DFT results

r2SCAN+rVV10 with HSE06 band edges gives Tb on Zn's site in ZnTe in F-43m (in the growth that favours it most) a formation energy (charge +1, Fermi level at VBM) of 0.67 eV, a formation energy (charge -1, Fermi level at VBM) of 4.69 eV, a formation energy (charge -2, Fermi level at VBM) of 7.52 eV and a formation energy (charge -3, Fermi level at VBM) of 10.01 eV.
DFT (r2SCAN) gives CsK2Au3 in P4/mmm a splitting of the top two valence bands of 1.27 eV.
DFT (r2SCAN) gives the magnesium beryllium hydride MgBeH4 in I41/amd a density of states effective mass for electrons of 1.2 m₀, a NC (300 K) of 3.3e+19 per cm³, a CB1–CB2 separation of 0.46 eV, a hole eff. mass of 0.90 m₀, a mh* (DOS) of 1.5 m₀ and a hole effective density of states (Nv) at room temperature of 4.6e+19 per cm³.
r2SCAN+rVV10 gives the barium calcium zinc antimonide BaCaZnSb2 in Cmc21 (at T = 300 K) a 50% thermal conductivity accumulation frequency at 100 nm grain size of 56 1/cm and a 90% thermal conductivity accumulation frequency at 100 nm grain size of 125 1/cm.
r2SCAN+rVV10 gives RaB2H6 in R3m a splitting of the top two valence bands of 1.11 eV.
hybrid DFT (HSE06) gives the (100) surface of InAl2NP2 in Imm2 (7.5 Å film) a computed band-gap energy of 2.49 eV.
HSE06 + SOC gives the Ga0.0625In0.9375P/Cd0.9375Mg0.0625S0.9375Te0.0625 heterojunction, strained to InP (110) a valence-band offset (first layer minus the second layer) of 0.649 eV, a computed bandgap of the first layer of 1.351 eV and a computed bandgap of the second layer of 1.884 eV.
r2SCAN+rVV10 predicts that the (0001) surface plane of 1T-GeTe2 has a surface energy of 0.19 J/m2.